Calculated properties

compound & symmetry & case & method & remark & result & experimental value \\
\hline
ScCrMn & I212121 & - & DFT-r2SCAN & - & E above hull 51 meV per atom; atomisation energy per atom 3.60 eV per atom; N(EF) 0.43 per eV per atom; unrenormalized Sommerfeld coefficient γ0 3.06 mJ/(mol K²); D_calc 4.67 g cm⁻³ & - \\
PrFeSi & P4/nmm & - & PBEsol+DMFT & - & Sommerfeld coefficient γ 8.703 mJ/(mol K²) & - \\
A15 Nb3Pt & Pm-3n, cubic & - & DFT-r2SCAN & - & directionally averaged linear coefficient of thermal expansion (CTE) at room temperature 6.413 ×10⁻⁶ K⁻¹; mean Gruneisen parameter ⟨γ⟩ (300 K) 1.769; constant-pressure heat capacity at room temperature 99.36 J/(mol K); S(298.15 K) 145.12 J/(mol K) & - \\
Sc4GaSiO & Cmcm, orthorhombic & - & DFT-r2SCAN & - & E above hull 80 meV per atom; atomisation energy per atom 5.16 eV per atom; N(EF) 0.58 per eV per atom; unrenormalized Sommerfeld coefficient γ0 9.52 mJ/(mol K²); D_calc 3.84 g cm⁻³ & - \\
Y6AlSi2 & P-62m & - & r2SCAN, harmonic & - & r2SCAN ratio of the top to the bottom of the first phonon gap (1 if gapless) 1.3; r2SCAN-calculated energy of zero-point motion 28.6 meV per atom; vibrational entropy S_vib at 298 K (r2SCAN) 319.5 J/(mol K); harmonic vibrational heat capacity per unit volume at 298 K calculated with r2SCAN 1.492 MJ/(m³·K) & - \\
La6Si11 & P21/c & - & DFT-r2SCAN & - & E above hull 0.0 meV per atom; atomisation energy per atom 5.14 eV per atom; N(EF) 0.38 per eV per atom; unrenormalized Sommerfeld coefficient γ0 15.1 mJ/(mol K²); D_calc 4.92 g cm⁻³ & - \\
Ti7W6O30 & P1, triclinic & - & r2SCAN+U & - & E above hull 68 meV per atom; N(EF) 0.011 per eV per atom; unrenormalized Sommerfeld coefficient γ0 1.3 mJ/(mol K²); D_calc 6.03 g cm⁻³; DOS at the Fermi level (SOC included) 0.012 per eV per atom & - \\
Ba2NdIrO6 & Fm-3m & - & DFT-r2SCAN & - & E above hull 0.0 meV per atom; N(EF) 0.30 per eV per atom; unrenormalized Sommerfeld coefficient γ0 7.0 mJ/(mol K²); D_calc 7.60 g cm⁻³; total mag. moment w/o 4f contribution 2 μB per formula unit; SOC-corrected formation energy -2.531 eV per atom & - \\
La3RuIn & P6_3/mmc, hexagonal & - & DFT-r2SCAN & - & E above hull 0.0 meV per atom; atomisation energy per atom 4.60 eV per atom; N(EF) 0.49 per eV per atom; unrenormalized Sommerfeld coefficient γ0 5.75 mJ/(mol K²); D_calc 6.98 g cm⁻³ & - \\
half-Heusler LuNiSb & F-43m & at 4 GPa & DFT-PBEsol & - & lowest zone-center optical phonon frequency (negative if imaginary) 170.8 cm-1; directionally averaged linear coefficient of thermal expansion (CTE) at room temperature 8.723 ×10⁻⁶ K⁻¹; mean Gruneisen parameter ⟨γ⟩ (300 K) 1.582; constant-pressure heat capacity at room temperature 72.06 J/(mol K); S(298.15 K) 103.08 J/(mol K) & - \\
BaAl3Ge & I4mm, tetragonal & - & DFT-r2SCAN & - & E above hull 62 meV per atom; atomisation energy per atom 3.66 eV per atom; N(EF) 0.42 per eV per atom; unrenormalized Sommerfeld coefficient γ0 4.95 mJ/(mol K²); D_calc 4.19 g cm⁻³ & - \\
TiIrCuIn & F-43m & - & PBEsol+DMFT & - & Sommerfeld coefficient γ 8.584 mJ/(mol K²) & - \\
La2Pd6AuB & C2/m, monoclinic & - & DFT-r2SCAN & - & E above hull 34 meV per atom; atomisation energy per atom 4.91 eV per atom; N(EF) 0.27 per eV per atom; unrenormalized Sommerfeld coefficient γ0 6.3 mJ/(mol K²); D_calc 9.81 g cm⁻³; SOC-corrected formation energy -0.704 eV per atom & - \\
Au & Fm-3m & - & DFT-PBEsol & - & directionally averaged linear coefficient of thermal expansion (CTE) at room temperature 14.67 ×10⁻⁶ K⁻¹; mean Gruneisen parameter ⟨γ⟩ (300 K) 3.193; constant-pressure heat capacity at room temperature 25.74 J/(mol K); S(298.15 K) 48.15 J/(mol K) & linear thermal expansion coefficient 14.3 10⁻⁶/K (298 K), Grüneisen parameter 3.03 (fcc, 298 K, from expansion, compressibility and heat capacity), heat capacity 25.6 J/(mol K) (300 K), standard entropy 11.3 cal/(mol K) (single crystal, 298 K) \\
Al3B3P4As2 & P3m1, trigonal & - & DFT-PBEsol & - & lowest zone-center optical phonon frequency (negative if imaginary) 55.36 cm-1; directionally averaged linear coefficient of thermal expansion (CTE) at room temperature 1.709 ×10⁻⁶ K⁻¹; mean Gruneisen parameter ⟨γ⟩ (300 K) 0.270; constant-pressure heat capacity at room temperature 230.0 J/(mol K); S(298.15 K) 243.8 J/(mol K) & - \\
V2PdLi & P4/mmm, tetragonal & - & PBEsol+DMFT & - & Sommerfeld coefficient γ 15.184 mJ/(mol K²) & - \\
MgTiZn2 & P4/mmm & - & DFT-r2SCAN & - & E above hull 59 meV per atom; atomisation energy per atom 2.49 eV per atom; N(EF) 0.47 per eV per atom; unrenormalized Sommerfeld coefficient γ0 4.40 mJ/(mol K²); D_calc 5.28 g cm⁻³ & - \\
Zr3NiRh2Ga3 & P-62m, hexagonal & - & DFT-r2SCAN & - & E above hull 0.0 meV per atom; atomisation energy per atom 5.40 eV per atom; N(EF) 0.49 per eV per atom; unrenormalized Sommerfeld coefficient γ0 10.44 mJ/(mol K²); D_calc 8.37 g cm⁻³ & - \\
Ti3RhN & Cmcm, orthorhombic & - & DFT-r2SCAN & - & E above hull 0.0 meV per atom; atomisation energy per atom 6.06 eV per atom; N(EF) 0.40 per eV per atom; unrenormalized Sommerfeld coefficient γ0 4.75 mJ/(mol K²); D_calc 6.47 g cm⁻³ & - \\
Cr3Pt12In & P4/mmm, tetragonal & - & DFT-r2SCAN & - & E above hull 2 meV per atom; atomisation energy per atom 5.42 eV per atom; N(EF) 1.10 per eV per atom; unrenormalized Sommerfeld coefficient γ0 41.4 mJ/(mol K²); D_calc 17.87 g cm⁻³; SOC-corrected formation energy -0.338 eV per atom & - \\
Cu2AuGa & Pmmn, orthorhombic & - & DFT-r2SCAN & - & E above hull 6 meV per atom; atomisation energy per atom 3.63 eV per atom; N(EF) 0.30 per eV per atom; unrenormalized Sommerfeld coefficient γ0 2.84 mJ/(mol K²); D_calc 11.84 g cm⁻³; SOC-corrected formation energy -0.127 eV per atom & - \\
LiIn2GaF6 & Fm-3m, cubic & element: Li & r2SCAN, harmonic, at constant volume & - & harmonic heat capacity CV at 298 K (r2SCAN) 225 J/(mol K) & - \\
V3CuAg & Cmcm & - & PBEsol+DMFT & - & Sommerfeld coefficient γ 14.625 mJ/(mol K²) & - \\
amorphous Ni48B29P23 & - & - & DFT-r2SCAN & a learned potential made the glass & N(EF) 0.37 per eV per atom; γ_bare 1.06 ×10⁻⁴ k_B/K per atom & - \\